Calculations on Zr2Co2BiSb (zirconium cobalt bismuth antimonide) (#115) ((1,1) superlattice) with r²SCAN yield a directionally averaged lattice thermal conductivity κL at room temperature of 16.33 W m-1 K-1, a basal-plane (⊥ c) lattice thermal conductivity at room temperature of 16.52 W m-1 K-1, a phonon thermal conductivity along the c-axis at room temperature of 15.96 W m-1 K-1 and an average lattice thermal conductivity of the isotopically pure crystal at room temperature of 16.78 W m-1 K-1.